Computed values

We ran GW (G₀W₀@r²SCAN) on C2BiO3 (#12) (-2.4% (100) biaxial strain, out-of-plane dimension fixed) and found that its computed direct band gap is 4.282 eV. We ran SCAN on BaPbTi2O6 (#38) and found that its computed direct band gap is 2.706 eV.